Simulation summary

With HSE06+SOC, we obtain for trigonal CuMgYP<sub>2</sub> in P3m1, no. 156 a S (undoped, τ ∝ 1/DOS, 600 K) of 447 μV/K and a S (undoped, τ ∝ 1/DOS, 900 K) of 314 μV/K.
Calculations on orthorhombic ZnBa<sub>2</sub>As<sub>2</sub> in Ibam, no. 72 with r²SCAN+SOC (remark: The undoped crystal's own electrons and holes change the coefficient by 10 μV/K or more up to 10¹⁹ per cm³ at 900 K, and the second set's often at heavier doping and lower temperature too. Those values hang on the gap, and on giving electrons and holes the same relaxation time. r2SCAN usually makes a gap too narrow. HSE06 gives these bands a gap of 1.11 eV) yield a S (undoped, τ ∝ 1/DOS, 600 K) of -580 μV/K and a S (undoped, τ ∝ 1/DOS, 900 K) of -335 μV/K.
With r²SCAN+SOC, we obtain for PbO2 in C2/m (remark: The undoped crystal's own electrons and holes change the coefficient by 10 μV/K or more up to 10¹⁹ per cm³ at 300 K, up to 10²⁰ at 600 K and up to 10²¹ at 900 K, and the second set's often at heavier doping and lower temperature too. Those values, of which some even have their sign reversed, hang on the gap, and on giving electrons and holes the same relaxation time. r2SCAN usually makes a gap too narrow. HSE06 gives these bands a gap of 0.77 eV) a S (undoped, τ ∝ 1/DOS, 300 K) of -174 μV/K, a S (undoped, τ ∝ 1/DOS, 600 K) of -110 μV/K and a S (undoped, τ ∝ 1/DOS, 900 K) of -87 μV/K.
Calculations on Cu2MgSn3S8 in R-3m with r²SCAN+SOC (remark: The undoped crystal's own electrons and holes change the coefficient by 10 μV/K or more up to 10¹⁸ per cm³ at 600 K and up to 10¹⁹ at 900 K, and the second set's often at heavier doping and lower temperature too. Those values, of which some even have their sign reversed, hang on the gap, and on giving electrons and holes the same relaxation time. r2SCAN usually makes a gap too narrow. HSE06 gives these bands a gap of 1.40 eV) yield a S (undoped, τ ∝ 1/DOS, 600 K) of -545 μV/K and a S (undoped, τ ∝ 1/DOS, 900 K) of -359 μV/K.